{"formula": "half-Heusler TiNiSb", "xc": "PBE0", "theoretical band gap [eV]": 0.00}
{"formula": "ordered ZnSe0.25S0.75", "sg": "#160", "xc": "DFT-HSE06", "theoretical band gap [eV]": 2.73}